At the DFT (r2SCAN) level, tetragonal Fe2Pt9In (P4/mmm, no. 123) shows an elastic modulus c11 of 322 GPa, an elastic modulus c12 of 192 GPa, an elastic modulus c13 of 197 GPa, an elastic modulus c33 of 312 GPa, an elastic modulus c44 of 99.1 GPa and an elastic modulus c66 of 96.9 GPa.

At the r2SCAN+rVV10 level, C14H12CdO8S (P2/c) shows an elastic modulus c46 of 1.4 GPa.

According to DFT (r2SCAN), orthorhombic YFeNi4 (Cmmm, no. 65) has an elastic modulus c11 of 244 GPa, an elastic modulus c12 of 101 GPa, an elastic modulus c13 of 97.3 GPa, an elastic modulus c22 of 259 GPa, an elastic modulus c23 of 103 GPa and an elastic modulus c33 of 297 GPa.

At the r2SCAN+rVV10 level, orthorhombic BaSrMgAsP (Cmc2_1, no. 36) shows an elastic modulus c44 of 26.3 GPa, an elastic modulus c55 of 34.3 GPa and an elastic modulus c66 of 35.8 GPa.